Simulation summary

## As2 Cs2 Ga2 O1 (space group C2/m), at 300 K
r2SCAN+rVV10 results
median free path (heat carriers): 26 nm
median speed (heat carriers): 1.8 km/s
median lifetime (heat carriers): 14 ps